[r²SCAN+D3(BJ)] CaSnSeO6 (No. 149): lowest zone-centre optic mode frequency (negative when imaginary) = 128.3 1/cm, average electronic part of the relative permittivity = 3.446, polarization-averaged long-wavelength refractive index = 1.856, birefringence Δn (ne − no) = -0.180
[DFT (r2SCAN)] Y2B (R-3m), on the lattice of Y2C: lowest zone-centre optic mode frequency (negative when imaginary) = 112.0 1/cm